DFT results

When Sr2Pt4Al3Si [P-4m2, no. 115] is calculated with r2SCAN meta-GGA, the Vzz(Sr) is 1.35 ×10²¹ V/m², the EFG asymmetry parameter η at the Sr site is 0.46, the magnitude of the Sr quadrupole coupling constant is 9.94 MHz, the highest-frequency Sr NQR line is 1.63 MHz, the Vzz(Si) is -0.96 ×10²¹ V/m² and the EFG asymmetry parameter η at the Si site is 0.00. When ZrAu3 [Pmmn, no. 59] is calculated with r2SCAN meta-GGA, the L* is 76, the CIELAB a* is -2, the CIELAB b* (+ yellow, − blue) is 9 and the CIELAB chroma C* is 9.